Computed values

Compound	Symmetry	Method	Result
orthorhombic Pd2ZrSc	Cmcm, #63	DFT-r2SCAN	unit-cell volume (Z = 4) 295.0 Å³
trigonal Ca2SrH6	P-3m1, #164	r2SCAN+rVV10	unit-cell volume (Z = 1) 128.2 Å³